Simulation summary

With r2SCAN+rVV10, we obtain for Ti₂CBi in Pmmn an elastic constant C44 of 21.1 GPa and an elastic constant C66 of 72.0 GPa. Calculations on Y2Ag2Se3S in Cm with DFT (r2SCAN) yield an elastic constant C11 of 116 GPa, an elastic constant C12 of 29.8 GPa, an elastic constant C13 of 43.1 GPa, an elastic constant C22 of 115 GPa, an elastic constant C23 of 47.0 GPa and an elastic constant C33 of 86.5 GPa. With DFT (r2SCAN), we obtain for Rh₂Zr₆Hf in C2/m an elastic constant C11 of 190 GPa, an elastic constant C12 of 94.1 GPa, an elastic constant C13 of 80.3 GPa, an elastic constant C22 of 177 GPa, an elastic constant C23 of 86.7 GPa and an elastic constant C33 of 170 GPa. Calculations on GaPtNd in Pnma with DFT (r2SCAN) yield an elastic constant C44 of 48.6 GPa, an elastic constant C55 of 17.6 GPa and an elastic constant C66 of 25.8 GPa. Calculations on ZnRb₂H₄ in Pnma with DFT (r2SCAN) yield an elastic constant C44 of 12.1 GPa, an elastic constant C55 of 12.2 GPa and an elastic constant C66 of 12.0 GPa. With DFT (r2SCAN), we obtain for double perovskite BiLuSr₂O₆ an elastic constant C44 of 77.3 GPa, an elastic constant C55 of 67.8 GPa, an elastic constant C66 of 80.2 GPa, an elastic constant C15 of -0.4 GPa, an elastic constant C25 of 2.8 GPa and an elastic constant C35 of -4.2 GPa. With r2SCAN+U, we obtain for MnBi₂YO₆ in P1 an elastic constant C45 of 3.6 GPa, an elastic constant C46 of -1.7 GPa and an elastic constant C56 of 3.7 GPa. With DFT (r2SCAN), we obtain for ZnPtY₂ in P2₁/m an elastic constant C44 of 40.6 GPa, an elastic constant C55 of 16.8 GPa, an elastic constant C66 of 36.0 GPa, an elastic constant C15 of 7.9 GPa, an elastic constant C25 of 0.5 GPa and an elastic constant C35 of -2.1 GPa. Calculations on ordered LaGa₀.₅Al₀.₅ in Amm2 with DFT (r2SCAN) yield an elastic constant C44 of 16.0 GPa, an elastic constant C55 of 1.8 GPa and an elastic constant C66 of 48.4 GPa. Calculations on β-MoGe2 in I4/mmm with DFT (r2SCAN) yield an elastic constant C11 of 343 GPa, an elastic constant C12 of 98.9 GPa, an elastic constant C13 of 83.2 GPa, an elastic constant C33 of 380 GPa, an elastic constant C44 of 163 GPa and an elastic constant C66 of 171 GPa. Calculations on Al₆Ga₃Zn₂ in R-3m with DFT (r2SCAN) yield an elastic constant C11 of 108 GPa, an elastic constant C12 of 64.7 GPa, an elastic constant C13 of 66.8 GPa, an elastic constant C33 of 111 GPa, an elastic constant C44 of 18.7 GPa and an elastic constant C14 of -1.7 GPa. With r2SCAN+rVV10, we obtain for CuLaSrTeS₂ in Cmcm (remark: elastically unstable) an elastic constant C11 of 116 GPa, an elastic constant C12 of 29.4 GPa, an elastic constant C13 of 12.5 GPa, an elastic constant C22 of 53.4 GPa, an elastic constant C23 of 24.6 GPa and an elastic constant C33 of 79.7 GPa. With DFT (r2SCAN), we obtain for Cr₄AlNiS₈ in F-43m an elastic constant C11 of 156 GPa, an elastic constant C12 of 64.7 GPa and an elastic constant C44 of 51.6 GPa. With DFT (r2SCAN), we obtain for Rb₂Sb₂OF₁₀ in P2₁/c an elastic constant C44 of 5.3 GPa, an elastic constant C55 of 6.8 GPa, an elastic constant C66 of 7.5 GPa, an elastic constant C15 of -0.4 GPa, an elastic constant C25 of 2.8 GPa and an elastic constant C35 of 3.0 GPa. With r2SCAN+rVV10, we obtain for Sb₅Se₈ in F-43m an elastic constant C11 of 37.3 GPa, an elastic constant C12 of 29.5 GPa and an elastic constant C44 of 4.2 GPa. With DFT (r2SCAN), we obtain for CaNi2Zn5 in Immm an elastic constant C11 of 95.4 GPa, an elastic constant C12 of 50.3 GPa, an elastic constant C13 of 47.9 GPa, an elastic constant C22 of 139 GPa, an elastic constant C23 of 54.7 GPa and an elastic constant C33 of 90.9 GPa. With DFT (r2SCAN), we obtain for InRh₂Hf₂ in P4/mbm an elastic constant C11 of 225 GPa, an elastic constant C12 of 128 GPa, an elastic constant C13 of 125 GPa, an elastic constant C33 of 242 GPa, an elastic constant C44 of 67.1 GPa and an elastic constant C66 of 59.7 GPa. Calculations on Al₃Ni₂U in P6/mmm with DFT (r2SCAN) yield an elastic constant C11 of 232 GPa, an elastic constant C12 of 66.7 GPa, an elastic constant C13 of 68.0 GPa, an elastic constant C33 of 266 GPa and an elastic constant C44 of 97.8 GPa. With DFT (r2SCAN), we obtain for Sc4GaTe3 in P2/c an elastic constant C11 of 117 GPa, an elastic constant C12 of 35.1 GPa, an elastic constant C13 of 45.3 GPa, an elastic constant C22 of 112 GPa, an elastic constant C23 of 43.2 GPa and an elastic constant C33 of 105 GPa. Calculations on SnTaHf in I4/mmm with DFT (r2SCAN) yield an elastic constant C11 of 158 GPa, an elastic constant C12 of 147 GPa, an elastic constant C13 of 101 GPa, an elastic constant C33 of 271 GPa, an elastic constant C44 of 36.9 GPa and an elastic constant C66 of 142 GPa. With DFT (r2SCAN), we obtain for InPt₂Se₃ in P-3m1 an elastic constant C11 of 125 GPa, an elastic constant C12 of 46.0 GPa, an elastic constant C13 of 32.0 GPa, an elastic constant C33 of 49.7 GPa, an elastic constant C44 of 26.7 GPa and an elastic constant C14 of 14.9 GPa. Calculations on C₅H₅N₂NaO₄ in P-1 with r2SCAN+rVV10 yield an elastic constant C44 of 16.4 GPa, an elastic constant C55 of 4.0 GPa, an elastic constant C66 of 9.5 GPa, an elastic constant C14 of 0.2 GPa, an elastic constant C15 of -0.1 GPa and an elastic constant C16 of 0.3 GPa. With DFT (r2SCAN), we obtain for Na5Y4Si4O16F in I-4 an elastic constant C16 of -6.9 GPa. With DFT (r2SCAN), we obtain for MgNiPdSn in F-43m an elastic constant C11 of 153 GPa, an elastic constant C12 of 114 GPa and an elastic constant C44 of 71.3 GPa.